First-principles data

GGA-PBEsol predicts that MgZnO2 [P4/nmm] (at 4.5 GPa) has an average volume per atom of 9.3 Å3/atom.
r²SCAN predicts that YNiGa4 [Cmcm] has an RMS atomic displacement (Y, a axis, 298 K) of 0.077 angstrom, an rms displacement of Y along the b axis at 298 K of 0.076 angstrom, a root mean square atomic displacement (Y, ∥ c, 298 K) of 0.100 angstrom, an RMS atomic displacement (Ni, a axis, 298 K) of 0.077 angstrom, an rms displacement of Ni along the b axis at 298 K of 0.078 angstrom and a root mean square atomic displacement (Ni, ∥ c, 298 K) of 0.085 angstrom.
GW (G0W0@r2SCAN) gives silver hexachlororhenate [Fm-3m] a median optical excitation energy of 8.833 eV.
r²SCAN predicts that LaYPtZn [Amm2] has a DOS at EF of 0.88 per eV per atom.
r²SCAN gives Zr3NiN [Cmcm] an average atomic basin volume of zirconium from Bader analysis of 15.4 Å^3, an average atomic basin volume of nickel from Bader analysis of 22.0 Å^3 and an average atomic basin volume of nitrogen from Bader analysis of 12.5 Å^3.
r²SCAN gives Ba2Zn2SiIn [P-6m2] a formation energy from the elements of -0.41 eV/atom.
GGA-PBEsol gives a neutral H interstitial defect (H_{i}) in InGa3P2As2 [P-4m2] (32-atom cell, from the pure elements) a defect formation enthalpy ΔHf of 1.52 eV.
r2SCAN+rVV10 predicts that Na2TlPbCl6 [R3] has an energy separation to the next valence band of the same spin of 0.93 eV.
r²SCAN gives SrCaSn2O6 [Pmc21] an ω_max of 747 cm-1, an average phonon frequency of 324 cm-1, a Debye temperature from the first moment of the phonon density of states of 621 K, a largest phonon band gap of 34 cm-1, a zero-point energy of 60.2 meV atom⁻¹ and an isochoric specific heat capacity (298 K) of 0.432 J/(g K).
PBEsol+DMFT gives PdCrO4 [I41md] a largest long-lived d-shell local moment in the paramagnetic state of 1.925 μB and a largest equal-time local magnetic moment of any d shell of 2.357 μB.
SevenNet-l3i5 (machine-learned potential) predicts that Hf2Ta3MoC6 [P-3m1] has an average volume per atom of 11.5 Å3/atom.
r²SCAN gives Au3Zn13 [Amm2] a real part ε1 of the complex permittivity for 633 nm light of -32 and an imaginary relative permittivity (2nk) at 633 nm of 15.
r2SCAN+rVV10 predicts that carbon dioxide [R-3c] has a self-trapping energy of the hole polaron of 0.11 eV and a STH level depth of 0.68 eV.
r²SCAN predicts that the (0001) surface of Ga3AlO6 [R-3] (ending in Ga over 3 O and Al) has an energy separation of unfilled surface states below the conduction-band bottom of 0.14 eV and a directionally averaged tensile surface stress of -2.7 N/m.
r2SCAN shifted to the HSE06 gap predicts that ZnGa2SeS3 [P1] has a principal refractive index at 589 nm (30° from b) of 2.51, a refractive index n at 34° from [100] (λ = 589 nm) of 2.51 and a principal index of refraction at λ = 589 nm with vibration direction 42° from c of 2.53.
DFT-LDA predicts that InAl2PAs2 [I-4m2] has an effective mass of electrons of 0.11 m0.
r²SCAN predicts that Y3RhIr2 [Cmmm] has a density ρ of 10.5 g/cm3 and a B of 129 GPa.
HSE06 + SOC predicts that holes in Ag2CdGeS4 [Pna21] has a thermopower at room temperature for a doping level of 1e+18 cm⁻³ of 589 μV K⁻¹, a thermopower at room temperature for a doping level of 1e+19 cm⁻³ of 392 μV K⁻¹, a thermopower at room temperature for a doping level of 1e+20 cm⁻³ of 203 μV K⁻¹ and a thermopower at room temperature for a doping level of 1e+21 cm⁻³ of 70 μV K⁻¹.
r2SCAN+U predicts that MnVF6 [P-1] has an average volume per atom of 13.2 Å3/atom.
HSE06 + SOC predicts that valence-band holes in BaPd2P4 [I4/mmm] has a thermopower at 900 K for a doping level of 1e+18 cm⁻³ of 37 μV K⁻¹, a thermopower at 900 K for a doping level of 1e+19 cm⁻³ of 37 μV K⁻¹, a thermopower at 900 K for a doping level of 1e+20 cm⁻³ of 39 μV K⁻¹ and a thermopower at 900 K for a doping level of 1e+21 cm⁻³ of 42 μV K⁻¹.
r2SCAN+U predicts that Be3Mn4Si3O12Se [P-43n] has a closest Be–O contact distance of 1.63 angstrom, a closest Si–O contact distance of 1.63 angstrom, a closest Mn–O contact distance of 2.07 angstrom and a closest Mn–Se contact distance of 2.57 angstrom.
GGA-PBEsol gives SrPbCdO2ICl [Cm] (on the lattice of CaPbCdO2ICl) a lowest ω_opt(Γ) (< 0 if imaginary) of 45.30 cm-1, a mean high-frequency relative permittivity of 5.021 and a long-wavelength refractive index n∞ averaged over polarisation directions of 2.241.
vdW-DF-cx predicts that AuBe5-type ZrNi5 [F-43m] has a spin moment per Zr atom of 0.00 μB and a spin moment per Ni atom of 0.00 μB.
r2SCAN with HSE06 band edges gives a H interstitial defect (H_{i}) in Hf3O3N2 [Cmcm] (in the growth that favours it most) (remark: further charges may be stable) a ΔEf(q = +1) with the Fermi energy at the VBM of -1.29 eV and a ΔEf(q = -1) with the Fermi energy at the VBM of 4.28 eV.